Calculated properties

According to r²SCAN, SrYRh2 [P4/mmm] has a 450 nm reflectance of 43 %, a 550 nm reflectance of 44 %, a 633 nm reflectance of 50 % and a 650 nm reflectance of 52 %. At the r²SCAN level, Li6Rh2O7 [P-1] shows a zz component of the Rh electric-field-gradient tensor in its principal axis system of 9.23 ×10²¹ V/m² and an EFG asymmetry (Rh) of 0.42.